DFT results

Q: What does DFT-PBEsol give for cubic Al4SbP3 (#215)?
A: The volume of the conventional unit cell is 179.6 Å³ and the number of formula units Z is 1.

Q: What does DFT (r2SCAN) give for tetragonal TlAcTa2O7 (#123)?
A: The cell volume V (11 atoms) is 170.8 Å³ and the volume per atom is 15.53 Å³.

Task: estimate the r2SCAN+rVV10 result for W2Cr3Si (Amm2).
Answer: unit cell volume (Z = 2) 154.9 Å³ and volume per atom 12.91 Å³

Task: estimate the DFT (r2SCAN) result for Fe2CoGe (F-43m).
Answer: unit cell volume 184.2 Å³ and number of atoms in the cell 16